Computed values

formula  symmetry  functional  result
CuGa$_{2}$O(SeO$_{3}$)$_{3}$  No. 53  r2SCAN+U  unit cell volume 843.5 Å³; number of formula units Z 4
YScAlN3  P3m1  DFT (PBEsol)  unit cell volume 67.41 Å³; number of formula units Z 1; volume per atom 11.24 Å³
LaCuS2  P3m1  HISS  unit cell volume (4 atoms) 92.80 Å³; volume per atom 23.20 Å³
Ge5Sn7  Cm  GFN1-xTB (tight binding)  unit cell volume (Z = 2) 699.7 Å³
PbTiSe$_{3}$  No. 160  rev-vdW-DF2  unit cell volume (hexagonal axes, Z = 3) 373.5 Å³; volume per atom 24.90 Å³
Ba$_{8}$P$_{5}$H  No. 82  r2SCAN+rVV10  unit cell volume 909.2 Å³; number of formula units Z 2
Ti$_{4}$Fe$_{3}$Ru  No. 123  r2SCAN meta-GGA  unit cell volume 105.3 Å³; number of atoms in the cell 8
6H-SiC  No. 186  CHGNet 0.3.0 (machine-learned potential)  unit cell volume 126.0 Å³; number of atoms in the cell 12
Al4PAsSb2  R3m  r2SCAN meta-GGA  unit cell volume (hexagonal axes) 610.2 Å³; number of formula units Z 3; volume per atom 25.42 Å³
GaAl$_{3}$As$_{2}$PSb  No. 8  r2SCAN+D3(BJ)  unit cell volume 374.8 Å³; number of formula units Z 2
Pd$_{3}$Bi  No. 82  r2SCAN meta-GGA  unit cell volume 577.3 Å³; number of formula units Z 8; volume per atom 18.04 Å³
KSnSb  P63mc  PET-OMAD-S (machine-learned potential)  unit cell volume 213.4 Å³; number of formula units Z 2